DFT results

DFT-r2SCAN predicts that PdZnAs (F-43m) has a shear modulus of 6 GPa and a Young's modulus of 17 GPa.

DFT-r2SCAN predicts that Hf3Ni4Bi2Sb2 (I-42m) has a shear modulus of 65.6 GPa, a Young's modulus of 166 GPa, a Poisson ratio of 0.26, a density of 10.6 g/cm³, a hydrostatic bulk modulus of 115 GPa and a universal anisotropy index of 0.01.

DFT-r2SCAN predicts that Sr3Au4Al4 (I-43m) has a shear modulus of 16.8 GPa, a Young's modulus of 46.5 GPa, a Poisson ratio of 0.39, a density of 7.46 g/cm³, a hydrostatic bulk modulus of 69.0 GPa and a universal anisotropy index of 3.0.

DFT-r2SCAN predicts that GdGaO3 (Pnma) has a shear modulus of 90.5 GPa, a Young's modulus of 235 GPa, a Poisson ratio of 0.30, a density of 8.14 g/cm³, a hydrostatic bulk modulus of 196 GPa and a universal anisotropy index of 0.21.

r²SCAN+rVV10 predicts that Al2SbAs (I-42d) has a shear modulus of 38 GPa and a Young's modulus of 95 GPa.

r²SCAN+rVV10 predicts that arsenolite (As4O6) has a shear modulus of 11 GPa and a Young's modulus of 27 GPa. Experiment gives As4O6 (amorphous) a shear modulus of 4.5 GPa and a Young's modulus of 11.9 GPa.

DFT-r2SCAN gives La3InB (Pm-3m) a shear modulus of 24.8 GPa, a Young's modulus of 63.0 GPa, a Poisson ratio of 0.27, a density of 5.89 g/cm³, a hydrostatic bulk modulus of 46.3 GPa and a universal anisotropy index of 0.06.

DFT-r2SCAN gives Zr2Si (I4/mcm) a shear modulus of 95.2 GPa, a Young's modulus of 230 GPa, a Poisson ratio of 0.21, a density of 6.01 g/cm³, a hydrostatic bulk modulus of 132 GPa and a universal anisotropy index of 0.13. When Zr2Si (I4/mcm) is measured, the density is 6 g/cm³ (C16).

r²SCAN+rVV10 predicts that Cs2In4O7 (P-31m) has a shear modulus of 43 GPa and a Young's modulus of 115 GPa.

DFT-r2SCAN gives La2PtGa3 (Pmm2) a shear modulus of 29.2 GPa, a Young's modulus of 77.9 GPa, a Poisson ratio of 0.33, a density of 8.03 g/cm³, a hydrostatic bulk modulus of 74.2 GPa and a universal anisotropy index of 0.54.

DFT-r2SCAN gives Ca5N2S2 (C2/m) a shear modulus of 35.0 GPa, a Young's modulus of 89.1 GPa, a Poisson ratio of 0.27, a density of 2.61 g/cm³, a hydrostatic bulk modulus of 63.7 GPa and a universal anisotropy index of 1.1.

DFT-r2SCAN gives MgRhTeO6 (P-31c) a shear modulus of 68.7 GPa, a Young's modulus of 177 GPa, a Poisson ratio of 0.28, a density of 5.80 g/cm³, a hydrostatic bulk modulus of 126 GPa and a universal anisotropy index of 0.43.

DFT-r2SCAN gives VPd11 (Cmmm) a shear modulus of 59.5 GPa, a Young's modulus of 161 GPa, a Poisson ratio of 0.35, a density of 11.5 g/cm³, a hydrostatic bulk modulus of 183 GPa and a universal anisotropy index of 1.5.

DFT-r2SCAN predicts that Ca8Ga8O19 (Cm) has a shear modulus of 67 GPa and a Young's modulus of 174 GPa.

DFT-r2SCAN gives Mn4AuZnN2 (Amm2) a shear modulus of 74.3 GPa, a Young's modulus of 183 GPa, a Poisson ratio of 0.23, a density of 8.57 g/cm³, a hydrostatic bulk modulus of 115 GPa and a universal anisotropy index of 0.04.

DFT-r2SCAN gives Ti5C4O (I4/m) a shear modulus of 197 GPa and a Young's modulus of 470 GPa.

DFT-r2SCAN predicts that TiRu7O16 (Immm) has a shear modulus of 106 GPa, a Young's modulus of 279 GPa, a Poisson ratio of 0.32, a density of 6.65 g/cm³, a hydrostatic bulk modulus of 259 GPa and a universal anisotropy index of 2.2.

DFT-r2SCAN gives Ba2IrN2 (I4/mmm) a shear modulus of 29 GPa and a Young's modulus of 76 GPa.

r²SCAN+rVV10 predicts that SrCa2SnTe4 (P2/m) has a shear modulus of 24.8 GPa, a Young's modulus of 61.9 GPa, a Poisson ratio of 0.25, a density of 4.95 g/cm³, a hydrostatic bulk modulus of 41.2 GPa and a universal anisotropy index of 1.3.

r²SCAN+rVV10 predicts that Tb7RhBr12 (R-3) has a shear modulus of 12.6 GPa, a Young's modulus of 30.7 GPa, a Poisson ratio of 0.22, a density of 5.84 g/cm³, a hydrostatic bulk modulus of 16.6 GPa and a universal anisotropy index of 2.0.

r²SCAN+rVV10 predicts that alpha-Bi2O2(SeO3) has a shear modulus of 25.2 GPa, a Young's modulus of 64.9 GPa, a Poisson ratio of 0.29, a density of 7.61 g/cm³, a hydrostatic bulk modulus of 50.0 GPa and a universal anisotropy index of 0.47.

DFT-r2SCAN gives CoRuSb4 (P2/m) a shear modulus of 81.7 GPa, a Young's modulus of 198 GPa, a Poisson ratio of 0.21, a density of 8.62 g/cm³, a hydrostatic bulk modulus of 112 GPa and a universal anisotropy index of 0.58.

r²SCAN+rVV10 predicts that BiNbO4 (C2/c) has a shear modulus of 56 GPa and a Young's modulus of 148 GPa.

DFT-r2SCAN predicts that Zr2CoRh (Pmn21) has a shear modulus of 43.7 GPa, a Young's modulus of 119 GPa, a Poisson ratio of 0.36, a density of 8.27 g/cm³, a hydrostatic bulk modulus of 140 GPa and a universal anisotropy index of 0.52.

r²SCAN+rVV10 predicts that MnRhAl2 (P4/mmm) has a shear modulus of 98 GPa and a Young's modulus of 236 GPa.

DFT-r2SCAN predicts that Co2NiCu5 (R-3m) has a shear modulus of 68 GPa and a Young's modulus of 182 GPa.

DFT-r2SCAN gives ZrPdPt4 (Cmcm) a shear modulus of 86.8 GPa, a Young's modulus of 232 GPa, a Poisson ratio of 0.33, a density of 17 g/cm³, a hydrostatic bulk modulus of 232 GPa and a universal anisotropy index of 0.55.

DFT-r2SCAN gives Zr2PdCu3In2 (P-4m2) a shear modulus of 50.9 GPa, a Young's modulus of 136 GPa, a Poisson ratio of 0.33, a density of 8.81 g/cm³, a hydrostatic bulk modulus of 135 GPa and a universal anisotropy index of 1.7.

r²SCAN+U+rVV10 predicts that scacchite (MnCl2) (R-3m) has a shear modulus of 13.0 GPa, a Young's modulus of 33.1 GPa, a Poisson ratio of 0.27, a density of 3.05 g/cm³, a hydrostatic bulk modulus of 21.1 GPa and a universal anisotropy index of 2.6. Measurements on it find a density of 2.977 g/cm³ (scacchite, 298 K, specific gravity) and a bulk modulus of 17.8 GPa.

DFT-r2SCAN gives NiTaO4 (I41md) a shear modulus of 95 GPa and a Young's modulus of 246 GPa.

DFT-r2SCAN gives Ni4Ga3Ge (Im-3m) a shear modulus of 43 GPa and a Young's modulus of 119 GPa.

DFT-r2SCAN predicts that SrAuF4 (I4/mcm) has a shear modulus of 22.5 GPa, a Young's modulus of 60.9 GPa, a Poisson ratio of 0.35, a density of 6.30 g/cm³, a hydrostatic bulk modulus of 68.6 GPa and a universal anisotropy index of 0.22.